DFT results

1. SbTeCl [P63mc, no. 186]: DFT-LDA volume of the unit cell 173.5 Å³, number of atoms in the cell 6